Calculated properties

We ran PBEsol+SOC on monoclinic WAu5 [P2/m, monoclinic] and found that its D(E) averaged from about 0.4 eV below to about 0.4 eV above EF is 0.828 states/eV per atom.

When TlPd2F8 [C2/c] is calculated with DFT-r2SCAN, the density of states at the Fermi level is 0.20 per eV per atom.

When Ba3V2O8(0001) with a Pr(0001) overlayer is calculated with r²SCAN+rVV10, the d_min (film–substrate) is 2.47 Å and the interfacial dipole is 2.74 eV.

When monoclinic Ca2CoSi2 [C2/m, monoclinic] is calculated with DFT-r2SCAN (remark: metallic, and in good metals electrons carry most of the heat), the bulk modulus divided by modulus of rigidity is 1.34, the longitudinal sound velocity is 6.01 km s⁻¹, the speed of sound (transverse waves) is 3.68 km s⁻¹, the Debye-averaged speed of sound is 4.06 km s⁻¹, the Debye characteristic temperature is 446 K and the minimum lattice thermal conductivity is 1.0 W/mK.

When C(i) in a-La18.18Si18.18O63.64 is calculated with DFT-HSE06 (remark: this method missed its lab check; a learned potential made the glass), the spread (1σ) across sites of the vertical defect level above Ev for charge 0 to -1 is 0.50 eV, the spread (1σ) across sites of the vertical defect level above Ev for charge -1 to 0 is 0.26 eV, the spread (1σ) across sites of the vertical defect level above Ev for charge -1 to -2 is 0.19 eV, the spread (1σ) across sites of the vertical defect level above Ev for charge -2 to -1 is 1.00 eV, the spread (1σ) across sites of the vertical defect level above Ev for charge -3 to -2 is 0.54 eV and the spread (1σ) across sites of the vertical defect level above Ev for charge -3 to -4 is 0.42 eV.

We ran DFT-PBEsol on tetragonal LaAs2O4Br [P4/mmm, tetragonal] and found that its electron effective mass m* is 0.17 m₀.

When Pb(Ga) in monoclinic Ag2Ga2S3Te [C2, monoclinic] (1 in 8) is calculated with DFT-HSE06 (remark: doubtful: it includes the strain energy of another functional's geometry), the substitution energy E_sub is 1.9 eV.

We ran DFT-r2SCAN on Nb14IrPt [Cmmm] and found that its imaginary dielectric function ε2 (interband only) at 3 eV is 18 and its imaginary dielectric function ε2 (interband only) at 5 eV is 16.

When cubic KBaHgSb [P-43m, cubic] is calculated with DFT-r2SCAN, the electron effective mass m* is 0.38 m₀.

We ran DFT-r2SCAN on orthorhombic Rb2PO3F [Pnma, orthorhombic] and found that its 2p orbital population per F atom (occupied states) is 5.6 and its occupied F 2p band centre relative to the VBM is -5.31 eV.

When rhombohedral ZnAl4Sb4S [R3m, rhombohedral] (+3.38% shear strain between [0001] and [1-100]) is calculated with PET-OMat-S (machine-learned potential), the frequency of the lowest Γ-point optical mode (negative values denote imaginary frequencies) is 34.54 cm^-1.

We ran HSE06 + spin-orbit coupling on p-type conduction in rhombohedral Ag6MgF8 [R-3, rhombohedral] (remark: The holes are so heavy that they may hop rather than move in bands, which the calculation assumes) and found that its Seebeck coefficient S at T = 900 K and doping concentration 1e+18 cm⁻³ is 919 μV/K, its Seebeck coefficient S at T = 900 K and doping concentration 1e+19 cm⁻³ is 720 μV/K, its Seebeck coefficient S at T = 900 K and doping concentration 1e+20 cm⁻³ is 522 μV/K and its Seebeck coefficient S at T = 900 K and doping concentration 1e+21 cm⁻³ is 323 μV/K.

When La2HgS4 [C2/m] is calculated with r²SCAN+rVV10, the Hg–S nearest-neighbor distance is 2.32 Å and the La–S nearest-neighbor distance is 2.78 Å.

When a (111) slab of cubic Cs2PoAt6 [Fm-3m, cubic] (20.7 Å film) is calculated with DFT-PBEsol (remark: doubtful: the cell isn't fully relaxed), the calculated smallest direct gap is 0.749 eV.

We ran DFT-r2SCAN on tetragonal K2SrV4O12 [P4/nbm, tetragonal] and found that its Fröhlich electron-phonon coupling parameter for holes is 12.7 and its averaged LO-phonon energy ELO is 40 meV.

When Sc2Pt on InGaP2(001) is calculated with r²SCAN with HSE06 band edges (remark: this method failed its lab check), the n-SBH is 0.45 eV and the p-SBH is 1.29 eV.

When Fm-3m LiCl(100) on Pnma GeSe(100) is calculated with r²SCAN+rVV10, the work per unit area to separate the interface into two free surfaces is 0.249 J m⁻², the d_min (film–substrate) is 3.36 Å and the interfacial dipole is 0.00830 eV.

We ran DFT-r2SCAN on a (111) slab of monoclinic La3Ir2O10 [C2/m, monoclinic] and found that its work function is 5.2 eV.

When hexagonal Ca3Mg4 [P63/m, hexagonal] is calculated with DFT-r2SCAN, the bandwidth of hyperbolic dispersion is 0.00 eV and the average interband contribution to Im(ε) in the 800–2500 nm range is 36.

When Mg2AuGa [Fm-3m] is calculated with DFT-r2SCAN, the unscreened Drude plasma energy is 8.86 eV, the lowest plasmon energy is 12.25 eV, the plasmonic figure of merit −ε′/ε″ at 633 nm is 3.9, the solar absorptance at zero transmittance is 11 %, the luminous transmittance of a 10 nm thick film is 29 % and the average interband contribution to Im(ε) in the 800–2500 nm range is 54.

When orthorhombic LaPdPt [Cmcm, orthorhombic] is calculated with DFT-r2SCAN, the calculated energy band gap is 0.0 eV.

When BaO3 [Aea2] is calculated with DFT-r2SCAN, the Fröhlich coupling constant α for electrons is 5.95, the Fröhlich electron-phonon coupling parameter for holes is 8.27 and the averaged LO-phonon energy ELO is 30 meV.

When trigonal La3YSe6 [P3m1, trigonal] is calculated with DFT-r2SCAN, the frequency of the lowest Γ-point optical mode (negative values denote imaginary frequencies) is 44.16 cm^-1.

When monoclinic Sc2Zn3Al3 [Pm, monoclinic] is calculated with DFT-r2SCAN, the L* (CIELAB colour) is 82, the CIELAB a* (+ red, − green) is -1, the b* (CIELAB color) is 7 and the metric chroma C*ab is 7.

We ran DFT-HSE06 on monoclinic Rb2LiLaBr6 [P21/c, monoclinic] and found that its calculated minimum direct band gap is 5.67 eV, its calculated SOC-corrected band gap is 5.54 eV and its calculated direct band gap with SOC is 5.54 eV.

We ran DFT (LDA) on a neutral Al vacancy (next to 1 Ag, 8 Al, 1 Cu and 2 W) in W2AgCuAl8 [P312] (36-atom cell) and found that its D(E) averaged from about 0.4 eV below to about 0.4 eV above EF is 0.532 states/eV per atom.

We ran r²SCAN+rVV10 on the LaOCl/Bi2Se3 vdW heterojunction and found that its Eb is 11.3 meV Å⁻², its interlayer distance is 3.31 Å and its interfacial dipole is -0.0699 eV.

When amorphous W58Ir37Fe5 alloy is calculated with DFT-r2SCAN (remark: a learned potential made the glass; some cells are partly ordered; this method failed its lab check), the κL(300 K) is 0.60 W/mK.

When tetragonal Sr2Cu3InGe4 [P-4m2, tetragonal] is calculated with DFT-r2SCAN, the bulk modulus is 73 GPa.

We ran DFT-r2SCAN on orthorhombic FeRh2Ir2 [Immm, orthorhombic] and found that its maximum integrated spin magnetization within an atomic sphere is 3.09 Bohr magnetons.

We ran r²SCAN+rVV10 on orthorhombic Ba2MnP2 [Ibam, orthorhombic] and found that its energy above the convex hull is 2 meV per atom, its cohesive energy per atom is 4.16 eV atom⁻¹ and its mass density is 4.59 g cm⁻³.

We ran DFT-r2SCAN on tetragonal Y2CuAu3Ga4 [P-4m2, tetragonal] and found that its bulk modulus is 110 GPa.